Simulation summary

Compound  Symmetry  Functional  Result
FeGa2S4  P-3m1  r²SCAN+rVV10  monolayer thickness between outermost atomic centers 9.02 Å; monolayer strain on release from the crystal 0.0 %; d_interlayer (bulk) 12.18 Å; closest atomic contact between neighboring layers 3.81 Å
Ga3In2SmO9  #185  r2SCAN  V/N 11.9 Å³ per atom